We ran BEEF-vdW on CaMgAu2Si (No. 119) (remark: without LO-TO splitting) and found that its highest Γ-point phonon frequency is 270 cm-1.